Calculations on ScC (scandium monocarbide) (Immm) with DFT (PBEsol) yield a conventional cell volume (Z = 10) of 249.8 Å³.
Calculations on AuInO2 (P63/mmc) with MACE-MPA-0 (machine-learned potential) yield a conventional cell volume (Z = 2) of 124.5 Å³.